DFT results

Task: estimate the r2SCAN result for monoclinic Na<sub>2</sub>S<sub>4</sub>O<sub>6</sub>·2H<sub>2</sub>O (space group #5).
Answer: elastic constant (C11) 30.0 GPa, elastic constant (C12) 10.3 GPa, elastic constant (C13) 19.2 GPa, elastic constant (C22) 37.3 GPa, elastic constant (C23) 13.4 GPa and elastic constant (C33) 48.0 GPa

Task: estimate the r2SCAN result for defect chalcopyrite cadmium gallium sulfide (space group #82).
Answer: elastic constant (C11) 63.6 GPa, elastic constant (C12) 28.8 GPa, elastic constant (C13) 37.0 GPa, elastic constant (C33) 60.0 GPa, elastic constant (C44) 34.8 GPa and elastic constant (C66) 30.1 GPa

Task: estimate the r²SCAN and HSE06 result for Sm3NiAlS7 (space group P63).
Answer: elastic constant (C11) 113 GPa, elastic constant (C12) 35.0 GPa, elastic constant (C13) 50.8 GPa, elastic constant (C33) 101 GPa and elastic constant (C44) 39.2 GPa

Q: What does r2SCAN give for triclinic BGGS (space group #1)?
A: The elastic constant (C44) is 21.1 GPa, the elastic constant (C55) is 11.4 GPa, the elastic constant (C66) is 18.0 GPa, the elastic constant (C14) is 4.6 GPa, the elastic constant (C15) is -0.6 GPa and the elastic constant (C16) is 5.6 GPa.